| crystal | space group | theory | volume of the conventional unit cell (48 atoms) [Å³] |
|---|---|---|---|
| Bi₁₅O₁₆Te₂Cl₁₅ | P4mm, tetragonal | HSE06+D3 | 869.8 |